Compound  Symmetry  Method  Remark  Result
La2RhSn3  Cm  r2SCAN meta-GGA  -  ε1 at 633 nm -0.94; absorptive part ε2 of the complex permittivity for 633 nm light 21
W5Si3 on Si(111), with segregated H  -  r²SCAN with HSE06 band edges  this method failed its lab check  electron barrier height 0.43 eV; hole barrier height 0.69 eV
Cs2NaZrI6  C2/m  r²SCAN+rVV10  -  n-type DOS effective mass 3.7 m_e; effective DOS Nc (T = 300 K) 1.8e+20 cm^-3; separation between the lowest conduction band and the next one of the same spin 0.02 eV; effective hole mass 2.9 m_e; hole DOS effective mass 2.7 m_e; effective DOS Nv (T = 300 K) 1.1e+20 cm^-3
TiTaO4  Cmm2  r²SCAN+U and HSE06  has imaginary modes  optical dielectric constant 5.26; refractive index n 2.29; optical birefringence 0.226; reflectance in the transparent region below the gap 0.154; electronic polarizability αe 9.60 Å³ per formula unit; largest ωLO among the polar modes 849 cm⁻¹